Compound  Space group  Functional  Result
Cr$_{2}$IO$_{4}$P  P2$_{1}$/c  r²SCAN+U  Cr a-axis RMS displacement at 298 K 0.091 angstrom; b-axis RMS displacement of Cr at 298 K 0.098 angstrom; rms thermal displacement of Cr atoms parallel to c at 298 K 0.074 angstrom; P a-axis RMS displacement at 298 K 0.070 angstrom; b-axis RMS displacement of P at 298 K 0.069 angstrom; rms thermal displacement of P atoms parallel to c at 298 K 0.059 angstrom
La$_{3}$N$_{6}$Ta$_{2}$  I4/mmm  r2SCAN  rms thermal displacement of La atoms parallel to c at 298 K 0.068 angstrom; root-mean-square displacement of lanthanum perpendicular to the c axis at 298 K 0.073 angstrom; rms thermal displacement of Ta atoms parallel to c at 298 K 0.061 angstrom; root-mean-square displacement of tantalum perpendicular to the c axis at 298 K 0.051 angstrom; rms thermal displacement of N atoms parallel to c at 298 K 0.088 angstrom; root-mean-square displacement of nitrogen perpendicular to the c axis at 298 K 0.091 angstrom
BaO$_{4}$Se  P2$_{1}$/c  r2SCAN  Ba a-axis RMS displacement at 298 K 0.100 angstrom; b-axis RMS displacement of Ba at 298 K 0.096 angstrom; rms thermal displacement of Ba atoms parallel to c at 298 K 0.094 angstrom; Se a-axis RMS displacement at 298 K 0.091 angstrom; b-axis RMS displacement of Se at 298 K 0.093 angstrom; rms thermal displacement of Se atoms parallel to c at 298 K 0.091 angstrom
Ba2LaAg5S6  C2/m  r2SCAN  La a-axis RMS displacement at 298 K 0.094 angstrom; b-axis RMS displacement of La at 298 K 0.083 angstrom; rms thermal displacement of La atoms parallel to c at 298 K 0.091 angstrom; S a-axis RMS displacement at 298 K 0.106 angstrom; b-axis RMS displacement of S at 298 K 0.105 angstrom; rms thermal displacement of S atoms parallel to c at 298 K 0.105 angstrom
AlPrPt  Pnma  r2SCAN  Pr a-axis RMS displacement at 298 K 0.089 angstrom; b-axis RMS displacement of Pr at 298 K 0.089 angstrom; rms thermal displacement of Pr atoms parallel to c at 298 K 0.090 angstrom; Pt a-axis RMS displacement at 298 K 0.089 angstrom; b-axis RMS displacement of Pt at 298 K 0.083 angstrom; rms thermal displacement of Pt atoms parallel to c at 298 K 0.094 angstrom
CaFeNi$_{2}$O$_{12}$P$_{3}$  Imma  r²SCAN+U  Ca a-axis RMS displacement at 298 K 0.126 angstrom; b-axis RMS displacement of Ca at 298 K 0.116 angstrom; rms thermal displacement of Ca atoms parallel to c at 298 K 0.085 angstrom; Ni a-axis RMS displacement at 298 K 0.070 angstrom; b-axis RMS displacement of Ni at 298 K 0.064 angstrom; rms thermal displacement of Ni atoms parallel to c at 298 K 0.074 angstrom
FeNbO$_{4}$  C2/m  r²SCAN+U  Fe a-axis RMS displacement at 298 K 0.067 angstrom; b-axis RMS displacement of Fe at 298 K 0.066 angstrom; rms thermal displacement of Fe atoms parallel to c at 298 K 0.067 angstrom; Nb a-axis RMS displacement at 298 K 0.060 angstrom; b-axis RMS displacement of Nb at 298 K 0.060 angstrom; rms thermal displacement of Nb atoms parallel to c at 298 K 0.060 angstrom
FePS  Pmn2$_{1}$  r2SCAN  S a-axis RMS displacement at 298 K 0.061 angstrom; b-axis RMS displacement of S at 298 K 0.055 angstrom; rms thermal displacement of S atoms parallel to c at 298 K 0.056 angstrom
At$_{2}$Sr  P$\bar{3}$m1  r²SCAN+rVV10  rms thermal displacement of Sr atoms parallel to c at 298 K 0.216 angstrom; root-mean-square displacement of strontium perpendicular to the c axis at 298 K 0.153 angstrom; rms thermal displacement of At atoms parallel to c at 298 K 0.170 angstrom; root-mean-square displacement of astatine perpendicular to the c axis at 298 K 0.182 angstrom
Ba6Ca2RuIr3O18  Cm  r2SCAN  Ru a-axis RMS displacement at 298 K 0.069 angstrom; b-axis RMS displacement of Ru at 298 K 0.068 angstrom; rms thermal displacement of Ru atoms parallel to c at 298 K 0.074 angstrom; Ir a-axis RMS displacement at 298 K 0.067 angstrom; b-axis RMS displacement of Ir at 298 K 0.066 angstrom; rms thermal displacement of Ir atoms parallel to c at 298 K 0.071 angstrom
K$_{4}$Te$_{4}$Zr  P4$_{2}$/nmc  r²SCAN+rVV10  rms thermal displacement of K atoms parallel to c at 298 K 0.214 angstrom; root-mean-square displacement of potassium perpendicular to the c axis at 298 K 0.186 angstrom; rms thermal displacement of Zr atoms parallel to c at 298 K 0.146 angstrom; root-mean-square displacement of zirconium perpendicular to the c axis at 298 K 0.139 angstrom; rms thermal displacement of Te atoms parallel to c at 298 K 0.201 angstrom; root-mean-square displacement of tellurium perpendicular to the c axis at 298 K 0.171 angstrom
HfS$_{2}$  P2$_{1}$/m  r2SCAN  Hf a-axis RMS displacement at 298 K 0.079 angstrom; b-axis RMS displacement of Hf at 298 K 0.076 angstrom; rms thermal displacement of Hf atoms parallel to c at 298 K 0.076 angstrom; S a-axis RMS displacement at 298 K 0.082 angstrom; b-axis RMS displacement of S at 298 K 0.087 angstrom; rms thermal displacement of S atoms parallel to c at 298 K 0.075 angstrom
O$_{4}$PbZr  I4$_{1}$md  r2SCAN  rms thermal displacement of Pb atoms parallel to c at 298 K 0.057 angstrom; root-mean-square displacement of lead perpendicular to the c axis at 298 K 0.071 angstrom; rms thermal displacement of Zr atoms parallel to c at 298 K 0.060 angstrom; root-mean-square displacement of zirconium perpendicular to the c axis at 298 K 0.077 angstrom; rms thermal displacement of O atoms parallel to c at 298 K 0.075 angstrom; root-mean-square displacement of oxygen perpendicular to the c axis at 298 K 0.092 angstrom
MnF4  I41/a  r²SCAN+U  rms thermal displacement of Mn atoms parallel to c at 298 K 0.108 angstrom; root-mean-square displacement of manganese perpendicular to the c axis at 298 K 0.082 angstrom; rms thermal displacement of F atoms parallel to c at 298 K 0.128 angstrom; root-mean-square displacement of fluorine perpendicular to the c axis at 298 K 0.120 angstrom
O$_{8}$Sr$_{2}$Zr$_{3}$  C2/m  r2SCAN  Sr a-axis RMS displacement at 298 K 0.077 angstrom; b-axis RMS displacement of Sr at 298 K 0.081 angstrom; rms thermal displacement of Sr atoms parallel to c at 298 K 0.087 angstrom; Zr a-axis RMS displacement at 298 K 0.079 angstrom; b-axis RMS displacement of Zr at 298 K 0.067 angstrom; rms thermal displacement of Zr atoms parallel to c at 298 K 0.066 angstrom
F$_{2}$HNa  Pnnm  r2SCAN  F a-axis RMS displacement at 298 K 0.129 angstrom; b-axis RMS displacement of F at 298 K 0.139 angstrom; rms thermal displacement of F atoms parallel to c at 298 K 0.156 angstrom